Ca₃AuGa₃Sn₂ (P-62m)
functional: DFT (r2SCAN)
states at the Fermi level: 0.19 per eV per atom

Mn5Ga2Al (I4/mmm)
functional: DFT (r2SCAN)
shear modulus: 62 GPa